[PET-MAD-S 1.6+D3(BJ) (machine-learned potential)] ordered WS1.5Te0.5 [No. 12], free-standing 2D crystal, 2 layers: energy of cleavage = 0.47 J/m2
[DFT (r2SCAN)] WTi2VO8 (100) surface [No. 65], 9.8 Å film (remark: not the ground state): surface energy per unit area = 0.98 J/m2
[hybrid DFT (HSE06)] InGa3Se4Te2 [No. 8]: heat of formation = -0.57 eV atom⁻¹
[DFT (r2SCAN)] Hf3Ni4Sb2As2 [No. 121]: mass-specific isochoric heat capacity at 298 K = 0.222 J/g·K